Ba3ZnO4 [R-3c]
functional: r2SCAN
highest phonon frequency: 590 cm-1
highest longitudinal phonon frequency at gamma: 590 cm-1
mean phonon frequency: 210 cm-1
Debye temperature of the mean phonon frequency: 402 K
widest phonon gap: 138 cm-1
zero point energy: 39.0 meV/atom

aluminum chromium rhodium oxide AlCrRhO<sub>6</sub> [P4<sub>2</sub>nm]
functional: r2SCAN
remark: may be too low, without LO-TO splitting
highest phonon frequency: 753 cm-1

calcium tin hydride Ca<sub>3</sub>SnH<sub>2</sub> [Cmcm]
functional: r2SCAN
highest phonon frequency: 1129 cm-1
highest longitudinal phonon frequency at gamma: 1129 cm-1
mean phonon frequency: 423 cm-1
Debye temperature of the mean phonon frequency: 811 K
widest phonon gap: 620 cm-1
zero point energy: 78.7 meV/atom

O<sub>12</sub>TeY<sub>6</sub> [R-3]
functional: r2SCAN
highest phonon frequency: 702 cm-1
mean phonon frequency: 345 cm-1
Debye temperature of the mean phonon frequency: 661 K
widest phonon gap: 0 cm-1
zero point energy: 64.1 meV/atom
isochoric specific heat at 298 K: 0.433 J/(g K)

OsOCl2 [Immm]
functional: r2SCAN+rVV10
highest phonon frequency: 926 cm-1
highest longitudinal phonon frequency at gamma: 871 cm-1
mean phonon frequency: 293 cm-1
Debye temperature of the mean phonon frequency: 563 K
widest phonon gap: 342 cm-1
zero point energy: 54.6 meV/atom

GeHf<sub>2</sub>O<sub>8</sub>Zr [I-42m]
functional: r2SCAN
highest phonon frequency: 800 cm-1
highest longitudinal phonon frequency at gamma: 795 cm-1
mean phonon frequency: 388 cm-1
Debye temperature of the mean phonon frequency: 745 K
widest phonon gap: 0 cm-1
zero point energy: 72.2 meV/atom

gadolinium titanium oxide Gd<sub>2</sub>Ti<sub>4</sub>O<sub>11</sub> [C2/c]
functional: r2SCAN
highest phonon frequency: 839 cm-1
highest longitudinal phonon frequency at gamma: 831 cm-1
mean phonon frequency: 373 cm-1
Debye temperature of the mean phonon frequency: 716 K
widest phonon gap: 0 cm-1
zero point energy: 69.4 meV/atom

ν-dysprosium borate
functional: r2SCAN
highest phonon frequency: 1485 cm-1
highest longitudinal phonon frequency at gamma: 1485 cm-1
mean phonon frequency: 506 cm-1
Debye temperature of the mean phonon frequency: 971 K
widest phonon gap: 207 cm-1
zero point energy: 94.1 meV/atom

Na5Dy4Si4O16F [I-4]
functional: r2SCAN
highest phonon frequency: 1042 cm-1
highest longitudinal phonon frequency at gamma: 1039 cm-1
mean phonon frequency: 388 cm-1
Debye temperature of the mean phonon frequency: 745 K
widest phonon gap: 284 cm-1
zero point energy: 72.2 meV/atom

barium iridate [C2/c]
functional: r2SCAN
remark: may be too low, without LO-TO splitting
highest phonon frequency: 629 cm-1

manganese iron germanide MnFe<sub>6</sub>Ge<sub>6</sub> [P6/mmm]
functional: r2SCAN
highest phonon frequency: 333 cm-1
mean phonon frequency: 184 cm-1
Debye temperature of the mean phonon frequency: 354 K
widest phonon gap: 0 cm-1
zero point energy: 34.3 meV/atom
isochoric specific heat at 298 K: 0.365 J/(g K)

intermetallic Mg<sub>2</sub>Au [Pnma]
functional: r2SCAN
highest phonon frequency: 292 cm-1

BiAlO3 [R-3]
functional: r2SCAN+rVV10
highest phonon frequency: 780 cm-1
highest longitudinal phonon frequency at gamma: 780 cm-1
mean phonon frequency: 393 cm-1
Debye temperature of the mean phonon frequency: 753 K
widest phonon gap: 0 cm-1
zero point energy: 73.0 meV/atom

chromium iridium nitride Cr<sub>3</sub>IrN [Pm-3m]
functional: r2SCAN
highest phonon frequency: 693 cm-1
mean phonon frequency: 274 cm-1
Debye temperature of the mean phonon frequency: 526 K
widest phonon gap: 158 cm-1
zero point energy: 51.0 meV/atom
isochoric specific heat at 298 K: 0.289 J/(g K)

ZnPdScO4 [C2/c]
functional: r2SCAN
highest phonon frequency: 636 cm-1
highest longitudinal phonon frequency at gamma: 625 cm-1
mean phonon frequency: 341 cm-1
Debye temperature of the mean phonon frequency: 654 K
widest phonon gap: 0 cm-1
zero point energy: 63.4 meV/atom

yttrium bismuth oxide YBiO<sub>3</sub> [R3c]
functional: r2SCAN
highest phonon frequency: 609 cm-1
mean phonon frequency: 274 cm-1
Debye temperature of the mean phonon frequency: 526 K
widest phonon gap: 31 cm-1
zero point energy: 51.0 meV/atom
isochoric specific heat at 298 K: 0.303 J/(g K)

potassium ferricyanide (K<sub>3</sub>Fe(CN)<sub>6</sub>), 1M polytype
functional: r2SCAN
highest phonon frequency: 2182 cm-1

Ba<sub>2</sub>GeS<sub>2</sub>Te<sub>2</sub> [P2<sub>1</sub>/m]
functional: r2SCAN+rVV10
highest phonon frequency: 389 cm-1
highest longitudinal phonon frequency at gamma: 389 cm-1
mean phonon frequency: 140 cm-1
Debye temperature of the mean phonon frequency: 269 K
widest phonon gap: 96 cm-1
zero point energy: 26.0 meV/atom

defect pyrochlore CsF<sub>6</sub>Fe<sub>2</sub> [Pnma]
functional: r2SCAN+U
highest phonon frequency: 579 cm-1
highest longitudinal phonon frequency at gamma: 568 cm-1
mean phonon frequency: 243 cm-1
Debye temperature of the mean phonon frequency: 465 K
widest phonon gap: 0 cm-1
zero point energy: 45.1 meV/atom

manganese vanadium oxide MnVO<sub>4</sub> [Imma]
functional: r2SCAN+U
highest phonon frequency: 906 cm-1
highest longitudinal phonon frequency at gamma: 904 cm-1
mean phonon frequency: 408 cm-1
Debye temperature of the mean phonon frequency: 784 K
widest phonon gap: 0 cm-1
zero point energy: 76.0 meV/atom

chromium tantalate [I4<sub>1</sub>md]
functional: r2SCAN+U
highest phonon frequency: 858 cm-1
mean phonon frequency: 397 cm-1
Debye temperature of the mean phonon frequency: 761 K
widest phonon gap: 17 cm-1
zero point energy: 73.8 meV/atom
isochoric specific heat at 298 K: 0.367 J/(g K)

cesium indium pyrophosphate [P2<sub>1</sub>/c]
functional: r2SCAN
highest phonon frequency: 1253 cm-1
highest longitudinal phonon frequency at gamma: 1253 cm-1
mean phonon frequency: 463 cm-1
Debye temperature of the mean phonon frequency: 887 K
widest phonon gap: 151 cm-1
zero point energy: 86.0 meV/atom

K2CrH2F8 [P21/c]
functional: r2SCAN+U
highest phonon frequency: 3108 cm-1
highest longitudinal phonon frequency at gamma: 3105 cm-1
mean phonon frequency: 462 cm-1
Debye temperature of the mean phonon frequency: 887 K
widest phonon gap: 2048 cm-1
zero point energy: 86.0 meV/atom

barium hexafluoroarsenate [P1]
functional: r2SCAN+rVV10
highest phonon frequency: 784 cm-1
highest longitudinal phonon frequency at gamma: 784 cm-1
mean phonon frequency: 334 cm-1
Debye temperature of the mean phonon frequency: 640 K
widest phonon gap: 88 cm-1
zero point energy: 62.1 meV/atom

PRhS<sub>4</sub> [P-1]
functional: r2SCAN+rVV10
highest phonon frequency: 655 cm-1
highest longitudinal phonon frequency at gamma: 655 cm-1
mean phonon frequency: 275 cm-1
Debye temperature of the mean phonon frequency: 527 K
widest phonon gap: 80 cm-1
zero point energy: 51.1 meV/atom

corundum-type Mg4Ta2O9 [P-3c1]
functional: r2SCAN
highest phonon frequency: 818 cm-1
mean phonon frequency: 391 cm-1
Debye temperature of the mean phonon frequency: 750 K
widest phonon gap: 32 cm-1
zero point energy: 72.7 meV/atom
isochoric specific heat at 298 K: 0.457 J/(g K)

barium tin molybdenum oxide Ba<sub>3</sub>Sn<sub>2</sub>MoO<sub>9</sub> [C2/m]
functional: r2SCAN+U
highest phonon frequency: 775 cm-1
mean phonon frequency: 294 cm-1
Debye temperature of the mean phonon frequency: 563 K
widest phonon gap: 66 cm-1
zero point energy: 54.6 meV/atom
isochoric specific heat at 298 K: 0.347 J/(g K)

YPd2F8 [C2/m]
functional: r2SCAN
remark: has imaginary modes; may be too low, without LO-TO splitting
highest phonon frequency: 619 cm-1

manganese chromium fluoride MnCrF<sub>4</sub> [P2<sub>1</sub>/c]
functional: r2SCAN+U
highest phonon frequency: 581 cm-1
highest longitudinal phonon frequency at gamma: 581 cm-1
mean phonon frequency: 251 cm-1
Debye temperature of the mean phonon frequency: 482 K
widest phonon gap: 0 cm-1
zero point energy: 46.8 meV/atom

copper(I) dicyanamide [Cmcm]
functional: r2SCAN+rVV10
highest phonon frequency: 2397 cm-1
mean phonon frequency: 613 cm-1
Debye temperature of the mean phonon frequency: 1176 K
widest phonon gap: 771 cm-1
zero point energy: 114.0 meV/atom
isochoric specific heat at 298 K: 0.758 J/(g K)

rock salt barium sulfide [Fm-3m]
functional: r2SCAN+rVV10
highest phonon frequency: 258 cm-1
highest longitudinal phonon frequency at gamma: 258 cm-1
mean phonon frequency: 133 cm-1
Debye temperature of the mean phonon frequency: 256 K
widest phonon gap: 17 cm-1
zero point energy: 24.8 meV/atom
experiment: zone-centre LO phonon = 246 cm⁻¹

As<sub>2</sub>InO<sub>8</sub>Sc [I-4m2]
functional: r2SCAN
highest phonon frequency: 954 cm-1
highest longitudinal phonon frequency at gamma: 938 cm-1
mean phonon frequency: 402 cm-1
Debye temperature of the mean phonon frequency: 771 K
widest phonon gap: 244 cm-1
zero point energy: 74.8 meV/atom